| formula | space group | method | heat of formation [eV per atom] |
|---|---|---|---|
| Ni5Ag2 | I4/mmm | r2SCAN | 0.1 |